Computed values

Compound	Theory	Remark	Mean coordination	Formation energy [eV/atom]
amorphous Se0.78Sb0.22	r2SCAN+rVV10	a learned potential made the glass	2.32	-0.0469